{"formula": "C2PS2Ta5", "sg": "P3m1", "xc": "r²SCAN+rVV10", "unit cell volume [Å³]": 151.7, "number of atoms in the cell": 10, "volume per atom [Å³]": 15.17}
{"formula": "BaHfO8Sb2", "sg": "C2/m", "xc": "DFT-HSE06", "unit cell volume [Å³]": 420.6, "number of atoms in the cell": 24}
{"formula": "Co2NiPtSi2", "sg": "P-4m2", "xc": "PET-OMat-S (machine-learned potential)", "unit cell volume (Z = 1) [Å³]": 78.94}
{"formula": "Nb3Pt2Ti3", "sg": "R32", "xc": "MACE-MPA-0 (machine-learned potential)", "unit cell volume (hexagonal axes, 24 atoms) [Å³]": 400.7, "volume per atom [Å³]": 16.69}
{"formula": "ordered In1.5Ga0.5O3", "sg": "Cmc21", "xc": "DFT-r2SCAN", "unit cell volume (40 atoms) [Å³]": 484.8}
{"formula": "KZnAs", "sg": "P4/nmm", "xc": "r²SCAN+rVV10", "unit cell volume (6 atoms) [Å³]": 142.0}
{"formula": "rock salt FRb", "sg": "Fm-3m", "xc": "PBEsol+D3(BJ)", "unit cell volume [Å³]": 168.7, "number of formula units Z": 4}
{"formula": "Al8CoRhRu6", "sg": "Cmmm", "xc": "DFT-PBEsol", "unit cell volume [Å³]": 414.4, "number of formula units Z": 2}
{"formula": "Mg2ZrSn", "sg": "P4/mmm", "xc": "DFT-r2SCAN", "unit cell volume (4 atoms) [Å³]": 84.76}
{"formula": "Chevrel-phase AgMo6S8", "xc": "PET-OMat-S (machine-learned potential)", "unit cell volume (hexagonal axes) [Å³]": 832.9, "number of atoms in the cell": 45}
{"formula": "HfO8Ti2Zr", "sg": "Cm", "xc": "SevenNet-l3i5 (machine-learned potential)", "unit cell volume [Å³]": 326.8, "number of atoms in the cell": 24, "volume per atom [Å³]": 13.62}
{"formula": "C2H6Cl5TaTe", "sg": "Cmc21", "xc": "MACE-MPA-0+D3(BJ) (machine-learned potential)", "unit cell volume (60 atoms) [Å³]": 1084, "volume per atom [Å³]": 18.06}
{"formula": "BeCd4Te5", "sg": "I-4", "xc": "PET-MAD-S 1.6 (machine-learned potential)", "unit cell volume (20 atoms) [Å³]": 642.1}
{"formula": "CrMnO6Y2", "sg": "P21/c", "xc": "DFT-PBEsol", "remark": "not the ground state", "unit cell volume [Å³]": 217.2, "number of atoms in the cell": 20, "volume per atom [Å³]": 10.86}
{"formula": "langasite-type Ca3Ga2Ge4O14", "xc": "DFT-r2SCAN", "unit cell volume [Å³]": 279.9, "number of formula units Z": 1}
{"formula": "AsCa2", "sg": "I4/mmm", "xc": "DFT-r2SCAN", "unit cell volume (Z = 4) [Å³]": 327.7}
{"formula": "Sc2GaN3", "sg": "P-3m1", "xc": "DFT-PBEsol", "unit cell volume [Å³]": 63.57, "number of atoms in the cell": 6}
{"formula": "BaMn2O6Sr", "sg": "P31m", "xc": "DFT-r2SCAN", "unit cell volume [Å³]": 395.1, "number of formula units Z": 3}
{"formula": "Al3Yb", "sg": "P63/mmc", "xc": "DFT-r2SCAN", "unit cell volume (Z = 6) [Å³]": 462.7}
{"formula": "CuPt-ordered In2AsSb", "sg": "R3m", "xc": "PET-MAD-S 1.6 (machine-learned potential)", "unit cell volume (hexagonal axes) [Å³]": 379.0, "number of formula units Z": 3}
{"formula": "zinc-blende AlAs", "sg": "F-43m", "xc": "GFN1-xTB (tight binding)", "unit cell volume (8 atoms) [Å³]": 173.7}
{"formula": "As3S4Y8", "sg": "C2/m", "xc": "DFT-r2SCAN", "unit cell volume (30 atoms) [Å³]": 714.6}
{"formula": "α-Sn", "sg": "Fd-3m", "xc": "DFT-PBEsol", "unit cell volume (8 atoms) [Å³]": 278.4}
{"formula": "2H-S2W", "xc": "PET-OMAD-S+D3(BJ) (machine-learned potential)", "unit cell volume (6 atoms) [Å³]": 99.16}
{"formula": "ordered AlP0.75As0.25", "sg": "Cm", "xc": "PET-MAD-S 1.6 (machine-learned potential)", "unit cell volume (16 atoms) [Å³]": 337.5, "volume per atom [Å³]": 21.09}
{"formula": "TaW", "sg": "Cmmm", "xc": "LAK", "unit cell volume [Å³]": 70.14, "number of formula units Z": 2}
{"formula": "C3NbSiTa3", "sg": "Immm", "xc": "DFT-PBE", "unit cell volume (16 atoms) [Å³]": 202.8}
{"formula": "BrCl4Rb2Sb", "sg": "Cm", "xc": "r²SCAN+rVV10", "unit cell volume [Å³]": 512.3, "number of formula units Z": 2}
{"formula": "La4Pt2CdAs3", "sg": "P3m1", "xc": "DFT-r2SCAN", "unit cell volume (Z = 1) [Å³]": 263.9, "volume per atom [Å³]": 26.39}
{"formula": "Cu2GaInS4", "sg": "I-42m", "xc": "r²SCANh", "unit cell volume (16 atoms) [Å³]": 316.8}
{"formula": "AlCu2Ti", "sg": "P4/mmm", "xc": "LAK", "unit cell volume (4 atoms) [Å³]": 56.52}
{"formula": "CrO", "sg": "P-62m", "xc": "DFT-PBEsol", "remark": "not the ground state; doubtful", "unit cell volume (6 atoms) [Å³]": 56.95, "volume per atom [Å³]": 9.491}